DFT results

| Compound | Space group | Theory | Remark | Result |
|---|---|---|---|---|
| orthorhombic ZnCoO2 | Pmmm | DFT-r2SCAN | - | net magnetic moment 0.00 μB/formula unit |
| orthorhombic Y2Mn2O5 | Pnnm | r2SCAN+U | - | total spin moment 0.00 μB/formula unit |
| FePO4 | I-4 | r2SCAN+U | - | total magnetic moment per formula unit 0.00 μB |
| monoclinic NaSc2HfTaN5 | Cm | DFT-r2SCAN | - | magnetic moment 0.00 μB/formula unit |
| FeCoP | Amm2 | TPSS | another spin order may be lower | magnetic moment 2.12 μB/formula unit |
| orthorhombic Cs3SbOSe3 | Cmc2_1 | r2SCAN+rVV10 | - | magnetic moment 0.00 μB per formula unit |
| triclinic LiMgCr2O7 | P1 | r2SCAN+U | the magnetic order is undecided | total magnetic moment per formula unit 1.00 μB |
| monoclinic Li4Y3VO8 | C2 | r2SCAN+U | - | total magnetic moment per formula unit 0.00 μB |